Calculated properties

lithium copper neptunium oxide LiCuNpO₄ [Imma, no. 74] by r2SCAN -> net magnetic moment 0.1 μB/atom
Co-Pd-Ni compound Co₆Pd₅Ni [Immm, no. 71] by PBEsol (remark: doubtful: it relaxed to a cell whose proportions differ from the given one's by over 8%) -> net magnetic moment 1.1 μB/atom
IKO₁₆Sr₇TeV₄ [P1, no. 1] by HSEsol -> net magnetic moment 0.0 μB/atom
Ag-Zn-Al compound Ag₆ZnAl [P-6m2, no. 187] by r2SCAN -> net magnetic moment 0.0 μB/atom
GeNiO₆Sc₂ [R3, no. 146] by r²SCAN+U -> net magnetic moment 0.0 μB/atom
sodium thallium iron telluride NaTlFe₂Te₄ [C2, no. 5] by optB86b-vdW+U -> net magnetic moment 0.0 μB/atom
Cl₃Cu₅S₂ [P3m1, no. 156] by r2SCAN -> net magnetic moment 0.0 μB/atom
TaVPt6 [Cmmm], +1.6% biaxial strain in the (001) plane by PBEsol -> net magnetic moment 0.1 μB/atom
barium strontium iron oxide BaSrFe₂O₆ [Fm-3m, no. 225] by HSE06 -> net magnetic moment 0.8 μB/atom
Ruddlesden-Popper Ca₄Mn₃O₁₀ by r²SCAN+U -> net magnetic moment 0.0 μB/atom
STe₄Zn₅ [I-4, no. 82] by r²SCAN+rVV10 -> net magnetic moment 0.0 μB/atom
Mn-Os compound MnOs₃ [P6₃/mmc, no. 194] by r2SCAN -> net magnetic moment 0.3 μB/atom
Al-Sn-Bi compound AlSn₂Bi [Pmm2, no. 25] by r²SCAN+rVV10 -> net magnetic moment 0.0 μB/atom
As₃Bi₄Te [Pm, no. 6] by r²SCAN+rVV10 -> net magnetic moment 0.0 μB/atom
calcium europium titanium nitride CaEuTi₂N₄ [Pmm2, no. 25] by r2SCAN -> net magnetic moment 0.9 μB/atom
Li-Ba-Mn-Bi compound LiBaMnBi₃ [P4/nmm, no. 129] by r²SCAN+rVV10 -> net magnetic moment 0.0 μB/atom
SrPbCu4O4 [P21/c] by r²SCAN+U -> net magnetic moment 0.0 μB/atom
Mn-Pb compound MnPb₂ [I4/mcm, no. 140] by optB86b-vdW -> net magnetic moment 0.0 μB/atom
Ti-Cr-Pd compound Ti₃CrPd₁₂ [P4/mmm, no. 123] by r2SCAN -> net magnetic moment 0.0 μB/atom
lithium magnesium zinc arsenide Li₅MgZnAs₃ [P3m1, no. 156] by r2SCAN -> net magnetic moment 0.0 μB/atom
LiVO₃ (lithium metavanadate) [P2₁/c, no. 14] by r²SCAN+rVV10 -> net magnetic moment 0.0 μB/atom
aluminum oxide Al₉O₁₄ [C2/m, no. 12] by r2SCAN (remark: the magnetic order is undecided) -> net magnetic moment 0.0 μB/atom
iron cobalt palladium nitride FeCo₂PdN [P4/mmm, no. 123] by r2SCAN -> net magnetic moment 1.3 μB/atom
YFe9Al2 [P4/mbm] by r2SCAN -> net magnetic moment 0.0 μB/atom